Crystal  Space group  System  Method  Mean isomer shift against CaSnO3 or SnO2 [mm/s]
monoclinic MnFe2Co3Sn6  No. 10  119Sn Mössbauer spectrum  r2SCAN  1.83